According to HSE06 + spin-orbit coupling, electrons in the conduction band of TiSn3O8 [Immm, no. 71] has a highest power factor normalised by the relaxation time at room temperature of 7.8 ×10¹⁰ W/(m K² s), a highest power factor normalised by the relaxation time at 600 K of 21 ×10¹⁰ W/(m K² s) and a highest power factor normalised by the relaxation time at 900 K of 30 ×10¹⁰ W/(m K² s).

According to r²SCAN+U, Cs2NiF5 [P4/mmm] has a c-axis hole effective mass of 0.62 m_e.

At the r²SCAN + spin-orbit coupling level, ScNiRhPt [Pmmm, no. 47] shows a spin-only magnetisation of 0.21 T.

At the DFT-HSE06 level, HfSnO4 [I41/amd, no. 141] shows a calculated minimum vertical gap between the valence and conduction bands of 4.27 eV.

At the r²SCAN+U level, CaTi2O4 [Pmmn, no. 59] shows a ρ_calc of 3.79 g cm⁻³ and an energy relative to competing phases of 55 meV atom⁻¹.

According to DFT-r2SCAN, ordered SrIn0.5Al3.5 [P-4m2, no. 115] has a V_zz(Sr) of 1.73 ×10²¹ V/m², a quadrupole asymmetry parameter for strontium of 0.20, a magnitude of the Sr quadrupole coupling constant of 12.8 MHz, a highest nuclear quadrupole resonance frequency of strontium of 2.12 MHz, a V_zz(In) of -8.61 ×10²¹ V/m² and a quadrupole asymmetry parameter for indium of 0.00.

At the DFT-r2SCAN level, BaCa3Si10O6N12 [P1, no. 1] shows a frequency of the most intense Raman mode of 73 cm⁻¹, a strongest Raman peak area as % of total spectral area of 5, a Raman efficiency dS/dΩ of the most intense line of 7.4 ×10⁻⁹ per cm per sr, a Raman efficiency summed over all modes of 130 ×10⁻⁹ per cm per sr and an orientationally averaged clamped-ion permittivity of 3.66.

At the r²SCAN with HSE06 band edges level, the WSi2/O-terminated diamond(100) contact (remark: this method failed its lab check) shows a Schottky barrier Φ_n of 3.88 eV and a Schottky barrier Φ_p of 1.42 eV.

According to DFT-r2SCAN, Rb2NaPdF6 [I4/mmm] has a calculated minimum vertical gap between the valence and conduction bands of 0.98 eV.

According to DFT-r2SCAN, Ti2Ni5Cu [I4/mmm, no. 139] has a magnitude of the Cu quadrupole coupling constant of 9.15 MHz and a highest nuclear quadrupole resonance frequency of copper of 4.57 MHz.

At the HSE06 + spin-orbit coupling level, antifluorite Mg2Si shows a S_undoped(300 K) with DOS scattering of -706 μV/K, a S_undoped(600 K) with DOS scattering of -345 μV/K and a S_undoped(900 K) with DOS scattering of -219 μV/K.

According to DFT-r2SCAN, BaSr3Mg2 [P4/mmm] has a mean net atomic charge of Ba from Bader analysis of 0.31 e, a mean net atomic charge of Sr from Bader analysis of 0.84 e and a mean net atomic charge of Mg from Bader analysis of -1.41 e.

According to DFT-r2SCAN, V4Mo3Pt [P4/mmm] has a shear modulus G of 93.9 GPa, an elastic modulus of 250 GPa, a Poisson's ratio of 0.33, a ρ_calc of 10 g cm⁻³, a B of 244 GPa and an A_U of 0.43.

At the DFT-r2SCAN level, Y6P3SeS2 [C2/m] shows an unscreened free-carrier plasma energy ħω_p of 4.66 eV, a lowest principal unscreened plasma frequency of 4.20 eV, a lowest bulk plasmon energy of 1.84 eV, an above-plasmon transparency window width of 0.43 eV, a solar absorptivity of the opaque material of 50 % and a fraction of daylight transmitted by a 10-nm-thick film of 83 %.

According to DFT-r2SCAN, CaAgZn4 [F-43m, no. 216] has an average volume per atom of 17.0 Å^3/atom.

At the r²SCAN with HSE06 band edges level, Zr on La's site in LaVO4 [P21/c] (in the growth that favours it most) (remark: further charges may be stable) shows a defect formation energy E^f for a mid-gap Fermi level of 0.63 eV.

At the r²SCAN+rVV10 shifted to the HSE06 gap level, C8H18BBr2NO2 [P-1, no. 2] shows a photon energy hν at the 1 per micron onset of direct absorption of 5.79 eV, a calculated absorption onset relative to the band gap of 0.04 eV, a photon energy hν at the 10 per micron onset of direct absorption of 5.87 eV, an α at 589 nm (direct transitions only) of 0.00 per μm and a maximum theoretical PV efficiency for a 0.5-micrometer-thick absorber (direct absorption only) of 0.0 %.

At the DFT-r2SCAN level, RuSbTe [Pmn21, no. 31] shows a Fermi-level DOS projected onto Ru 4d orbitals (per eV per Ru atom) of 0.83, a Fermi-level DOS projected onto Sb 5s orbitals (per eV per Sb atom) of 0.019, a Fermi-level DOS projected onto Sb 5p orbitals (per eV per Sb atom) of 0.24, a Fermi-level DOS projected onto Te 5s orbitals (per eV per Te atom) of 0.018 and a Fermi-level DOS projected onto Te 5p orbitals (per eV per Te atom) of 0.27.

At the r²SCAN+rVV10 shifted to the HSE06 gap level, Li2SrNpCl8 [P2/m, no. 10] shows a photon energy hν at the 1 per micron onset of direct absorption of 4.04 eV, a calculated absorption onset relative to the band gap of 0.63 eV, an α at 589 nm (direct transitions only) of 0.00 per μm and a maximum theoretical PV efficiency for a 0.5-micrometer-thick absorber (direct absorption only) of 0.3 %.

At the DFT-r2SCAN level, CoNi12Rh3 [P4/mmm, no. 123] shows a magnetic moment at the Co site of 2.06 μB.

At the TASK level, SiCl4 [I-43m, no. 217] (1.5 GPa) shows a reciprocal of the direction-averaged inverse hole effective mass of 1.919 m_e and a median optical transition energy E_med of 12.69 eV.

According to DFT-r2SCAN, BaRh3Cu2 [P6/mmm, no. 191] has an enthalpy of formation of -0.05 eV atom⁻¹.

According to LAK, NaK2TlBr4 [Cmmm] has an average volume per atom of 33.8 Å^3/atom.

At the r²SCAN+rVV10 with HSE06 band edges level, a Cd-site vacancy (V(Cd)) in AgCuCdGeSe4 [I-4, no. 82] (in the growth environment that most promotes this defect) (remark: further charges may be stable) shows a defect formation energy E^f for a mid-gap Fermi level of 1.29 eV.